Simulation summary

## MnNaP$_3$O$_9$ in P-6c2
PBE+U results
net magnetic moment: 0.00 μB/formula unit

## Ni$_3$Fe$_3$LiSiP$_3$ in P-6m2
r2SCAN meta-GGA results
remark: the magnetic order is undecided
net magnetic moment: 1.66 μB/formula unit

## Pt5Zn6 in Immm
r2SCAN meta-GGA results
net magnetic moment: 0.00 μB/formula unit

## Ni$_4$H$_5$ in R-3m
r2SCAN meta-GGA results
net magnetic moment: 0.00 μB/formula unit

## HgFeAl4O8 in F-43m
DFT (PBE) results
remark: another spin order may be lower
net magnetic moment: 4.01 μB/formula unit

## PtGa in P63/mmc
DFT (PBEsol) results
net magnetic moment: 0.00 μB/formula unit

## Pu$_6$NpO$_{12}$ in R-3
r2SCAN meta-GGA results
net magnetic moment: 31.00 μB/formula unit

## Fe$_6$ZrGe$_6$ in P6/mmm
SCAN results
remark: other calculations of this phase find no net moment
net magnetic moment: 14.30 μB/formula unit

## zircon-type lanthanum vanadate
r2SCAN meta-GGA results
net magnetic moment: 0.00 μB/formula unit

## Zr4FePt in I422
r2SCAN meta-GGA results
net magnetic moment: 2.22 μB/formula unit

## Cr$_2$Ti$_4$Ge$_5$ in Ibam
DFT (PBEsol) results
net magnetic moment: 0.00 μB/formula unit

## NaTl2YF6 in Fm-3m
r2SCAN meta-GGA results
net magnetic moment: 0.00 μB/formula unit